Calculated properties

r²SCAN run on CaLa6In5 in Immm, no. 71 finished: unit cell volume (24 atoms) = 766.6 Å³
PBE run on antifluorite Mg2Ge in Fm-3m finished: unit-cell volume = 264.8 Å³, number of formula units Z = 4, volume per atom = 22.07 Å³